DFT results

compound & space group & method & result \\
\hline
Au3Sb & Pm-3m & r2SCAN meta-GGA & conventional cell volume 77.74 Å³; number of atoms in the cell 4 \\
VPd2 & Immm, orthorhombic & r2SCAN meta-GGA & cell volume (Z = 2) 86.58 Å³ \\
Rb2Na2Pb4SbAs3 & Cm, monoclinic & SevenNet-l3i5 (machine-learned potential) & cell volume 839.3 Å³; number of formula units Z 2 \\
Ba3In2O6 & I4/mmm, tetragonal & GGA-PBEsol & unit cell volume (22 atoms) 375.8 Å³; volume per atom 17.08 Å³ \\
HfZrSnSe6 & P3m1 & GGA-PBEsol & unit-cell volume (Z = 1) 219.0 Å³ \\
NbMoCu & P4/nmm & r2SCAN meta-GGA & unit-cell volume 91.17 Å³; number of formula units Z 2 \\
ZrMnPO & P4/nmm & r²SCAN+rVV10 & unit cell volume (Z = 2) 105.8 Å³; volume per atom 13.23 Å³ \\
Ti2Se & Pnma & r2SCAN meta-GGA & unit cell volume (36 atoms) 583.9 Å³; volume per atom 16.22 Å³ \\